DFT results

Zr3Co8Ga (space group P3m1, no. 156) by r2SCAN -> convex hull distance ΔE_hull 74 meV per atom, cohesive energy 5.02 eV per atom, DOS at the Fermi level 0.75 per eV per atom, band value of the electronic specific heat coefficient 21.4 mJ/(mol K²), theoretical density 8.33 g/cc
Y4SnS2 (space group Cmcm, no. 63) by r²SCAN+rVV10 -> convex hull distance ΔE_hull 27 meV per atom, cohesive energy 5.49 eV per atom, DOS at the Fermi level 0.71 per eV per atom, band value of the electronic specific heat coefficient 11.76 mJ/(mol K²), theoretical density 5.15 g/cc, heat of formation with spin-orbit effects included -1.639 eV per atom
BaPtCuBi2 (space group P21/m, no. 11) by r²SCAN+rVV10 -> convex hull distance ΔE_hull 50 meV per atom, cohesive energy 4.07 eV per atom, DOS at the Fermi level 0.37 per eV per atom, band value of the electronic specific heat coefficient 4.35 mJ/(mol K²), theoretical density 10.56 g/cc, heat of formation with spin-orbit effects included -0.511 eV per atom
FeCu4ZnAl2 (space group P4/mmm, no. 123) by r2SCAN -> convex hull distance ΔE_hull 75 meV per atom, cohesive energy 3.75 eV per atom, DOS at the Fermi level 0.22 per eV per atom, band value of the electronic specific heat coefficient 4.16 mJ/(mol K²), theoretical density 7.13 g/cc
HfTiSi (space group P4/nmm) by r2SCAN -> convex hull distance ΔE_hull 15 meV per atom, cohesive energy 6.02 eV per atom, DOS at the Fermi level 0.45 per eV per atom, band value of the electronic specific heat coefficient 3.21 mJ/(mol K²), theoretical density 8.19 g/cc, heat of formation with spin-orbit effects included -0.783 eV per atom
La4Sb3S (space group P2/c, no. 13) by r²SCAN+rVV10 -> convex hull distance ΔE_hull 29 meV per atom, cohesive energy 5.27 eV per atom, DOS at the Fermi level 0.30 per eV per atom, band value of the electronic specific heat coefficient 5.60 mJ/(mol K²), theoretical density 6.10 g/cc, heat of formation with spin-orbit effects included -1.730 eV per atom
Ru4AlSi3 (space group I4/mmm, no. 139) by r2SCAN -> convex hull distance ΔE_hull 5 meV per atom, cohesive energy 6.08 eV per atom, DOS at the Fermi level 0.17 per eV per atom, band value of the electronic specific heat coefficient 3.20 mJ/(mol K²), theoretical density 8.59 g/cc
LiPdGa (space group P-3m1, no. 164) by r2SCAN -> convex hull distance ΔE_hull 0.0 meV per atom, cohesive energy 3.46 eV per atom, DOS at the Fermi level 0.29 per eV per atom, band value of the electronic specific heat coefficient 2.04 mJ/(mol K²), theoretical density 7.25 g/cc
Sc6Zr2N (space group C2/c, no. 15) by r2SCAN -> convex hull distance ΔE_hull 57 meV per atom, cohesive energy 4.92 eV per atom, DOS at the Fermi level 0.73 per eV per atom, band value of the electronic specific heat coefficient 15.57 mJ/(mol K²), theoretical density 3.97 g/cc
ZrIrGe2 (space group Immm, no. 71) by r2SCAN -> convex hull distance ΔE_hull 74 meV per atom, cohesive energy 5.80 eV per atom, DOS at the Fermi level 0.32 per eV per atom, band value of the electronic specific heat coefficient 3.04 mJ/(mol K²), theoretical density 10.04 g/cc, heat of formation with spin-orbit effects included -0.645 eV per atom
Ho3Cu4Sn4 (space group Immm) by r2SCAN (remark: 4f levels left out) -> convex hull distance ΔE_hull 10 meV per atom, DOS at the Fermi level 0.19 per eV per atom, band value of the electronic specific heat coefficient 5.0 mJ/(mol K²), theoretical density 9.13 g/cc, heat of formation with spin-orbit effects included -0.555 eV per atom
SrAuAl6 (space group P4/mmm, no. 123) by r2SCAN -> convex hull distance ΔE_hull 5 meV per atom, cohesive energy 3.69 eV per atom, DOS at the Fermi level 0.21 per eV per atom, band value of the electronic specific heat coefficient 4.00 mJ/(mol K²), theoretical density 4.54 g/cc, heat of formation with spin-orbit effects included -0.356 eV per atom
Ga2Al (space group C2/m) by r2SCAN -> convex hull distance ΔE_hull 65 meV per atom, cohesive energy 3.02 eV per atom, DOS at the Fermi level 0.33 per eV per atom, band value of the electronic specific heat coefficient 2.31 mJ/(mol K²), theoretical density 5.40 g/cc
Sc3Pd2Zn9 (space group Immm, no. 71) by r2SCAN -> convex hull distance ΔE_hull 22 meV per atom, cohesive energy 2.83 eV per atom, DOS at the Fermi level 0.51 per eV per atom, band value of the electronic specific heat coefficient 16.8 mJ/(mol K²), theoretical density 6.91 g/cc
AgSe (space group C2/m, no. 12) by r2SCAN -> convex hull distance ΔE_hull 36 meV per atom, cohesive energy 2.77 eV per atom, DOS at the Fermi level 0.32 per eV per atom, band value of the electronic specific heat coefficient 1.50 mJ/(mol K²), theoretical density 7.05 g/cc
MgPd6Ag2 (space group P42/mnm) by r2SCAN -> convex hull distance ΔE_hull 26 meV per atom, cohesive energy 3.79 eV per atom, DOS at the Fermi level 0.68 per eV per atom, band value of the electronic specific heat coefficient 14.40 mJ/(mol K²), theoretical density 10.46 g/cc
Y2PO (space group Pmmn, no. 59) by r2SCAN -> convex hull distance ΔE_hull 55 meV per atom, cohesive energy 6.11 eV per atom, DOS at the Fermi level 0.30 per eV per atom, band value of the electronic specific heat coefficient 2.80 mJ/(mol K²), theoretical density 4.67 g/cc
SrEu2SbBr3 (space group P4/mmm) by r²SCAN+rVV10 -> convex hull distance ΔE_hull 52 meV per atom, cohesive energy 3.96 eV per atom, DOS at the Fermi level 0.016 per eV per atom, band value of the electronic specific heat coefficient 0.28 mJ/(mol K²), theoretical density 4.98 g/cc, heat of formation with spin-orbit effects included -1.954 eV per atom
Ru6GaAl5 (space group Immm, no. 71) by r2SCAN -> convex hull distance ΔE_hull 0.0 meV per atom, cohesive energy 5.53 eV per atom, DOS at the Fermi level 0.78 per eV per atom, band value of the electronic specific heat coefficient 22.1 mJ/(mol K²), theoretical density 8.44 g/cc
Ni2Ir (space group Pnma, no. 62) by r2SCAN -> convex hull distance ΔE_hull 48 meV per atom, cohesive energy 5.44 eV per atom, DOS at the Fermi level 1.15 per eV per atom, band value of the electronic specific heat coefficient 8.16 mJ/(mol K²), theoretical density 14.3 g/cc, heat of formation with spin-orbit effects included 0.024 eV per atom
Sc2PdSi3 (space group P6/mmm, no. 191) by r2SCAN -> convex hull distance ΔE_hull 46 meV per atom, cohesive energy 5.15 eV per atom, DOS at the Fermi level 0.46 per eV per atom, band value of the electronic specific heat coefficient 6.48 mJ/(mol K²), theoretical density 4.52 g/cc
Au3AlSn2 (space group Pm, no. 6) by r2SCAN -> convex hull distance ΔE_hull 87 meV per atom, cohesive energy 3.53 eV per atom, DOS at the Fermi level 0.40 per eV per atom, band value of the electronic specific heat coefficient 5.70 mJ/(mol K²), theoretical density 11.63 g/cc, heat of formation with spin-orbit effects included -0.146 eV per atom
BaMg2PtAu (space group I4mm, no. 107) by r2SCAN -> convex hull distance ΔE_hull 20 meV per atom, cohesive energy 3.65 eV per atom, DOS at the Fermi level 0.41 per eV per atom, band value of the electronic specific heat coefficient 4.80 mJ/(mol K²), theoretical density 8.03 g/cc, heat of formation with spin-orbit effects included -0.725 eV per atom
La2VAgN (space group P4/mmm, no. 123) by r2SCAN -> convex hull distance ΔE_hull 35 meV per atom, cohesive energy 4.76 eV per atom, DOS at the Fermi level 0.48 per eV per atom, band value of the electronic specific heat coefficient 5.60 mJ/(mol K²), theoretical density 6.77 g/cc